Simulation summary

When C15 ZrV2 (space group Fd-3m) is calculated with BEEF-vdW, the spin magnetic moment of V is 0.00 μ_B.